DFT results

According to DFT-PBE, cubic Y4Bi3Sb (Pm-3m) has a cell volume V (8 atoms) of 250.0 Å³ and a volume per atom of 31.25 Å³.

At the DFT (LDA) level, orthorhombic Pb3HfTi2O9 (Cmmm) shows a cell volume V of 372.0 Å³, a number of formula units Z of 2 and a volume per atom of 12.40 Å³.

According to DFT (r2SCAN), hexagonal MgCN2 (P6_3/mmc) has a cell volume V of 86.32 Å³ and a number of formula units Z of 2.

According to DFT-PBE, tetragonal Pt2GeSi (P4mm) has a cell volume V of 63.13 Å³ and a number of formula units Z of 1.